Calculated properties

r2SCAN+rVV10 with HSE06 band edges run on P-3m1 SnSe2(0001) on P63/mmc WSe2(0001) finished: valence band discontinuity ΔEv (positive if higher in SnSe₂) = -1.00 eV, conduction band discontinuity ΔEc (positive if higher in SnSe₂) = -1.15 eV
r2SCAN+rVV10 with HSE06 band edges run on F-43m CuCl(100) on I4/mmm BaO2(001) finished: valence band discontinuity ΔEv (positive if higher in CuCl) = 0.94 eV, conduction band discontinuity ΔEc (positive if higher in CuCl) = -0.55 eV
r2SCAN+rVV10 with HSE06 band edges run on c-BN (100)/cubic GaAs (100) stack, fit 2 finished: valence band discontinuity ΔEv (positive if higher in BN) = -2.61 eV, conduction band discontinuity ΔEc (positive if higher in BN) = 1.88 eV
r2SCAN+rVV10 with HSE06 band edges run on tetragonal Ga₂AsP (100) [zincblende (110)]/cubic K₂PtCl₆ (110) stack finished: valence band discontinuity ΔEv (positive if higher in Ga₂AsP) = 1.78 eV, conduction band discontinuity ΔEc (positive if higher in Ga₂AsP) = 0.616 eV
r2SCAN+rVV10 with HSE06 band edges run on P-6m2 InSe(0001) on I4/mmm Sm2O2Te(101) (remark: 4f levels left out) finished: valence band discontinuity ΔEv (positive if higher in InSe) = -1.55 eV, conduction band discontinuity ΔEc (positive if higher in InSe) = -2.47 eV
r2SCAN+rVV10 with HSE06 band edges run on P-4m2 HgCdTe2(001) [zincblende (100)] on Pa-3 ZnSe2(100) finished: valence band discontinuity ΔEv (positive if higher in HgCdTe₂) = 0.16 eV, conduction band discontinuity ΔEc (positive if higher in HgCdTe₂) = -1.06 eV
r2SCAN+rVV10 with HSE06 band edges run on tetragonal RbN₃ (100)/hexagonal MoTe₂ (0001) stack finished: valence band discontinuity ΔEv (positive if higher in RbN₃) = -1.09 eV, conduction band discontinuity ΔEc (positive if higher in RbN₃) = 3.26 eV
r2SCAN+rVV10 with HSE06 band edges run on kesterite Cu₂ZnSnS₄ (001)/rock-salt CdO (100) stack finished: valence band discontinuity ΔEv (positive if higher in Cu₂ZnSnS₄) = 0.66 eV, conduction band discontinuity ΔEc (positive if higher in Cu₂ZnSnS₄) = 1.11 eV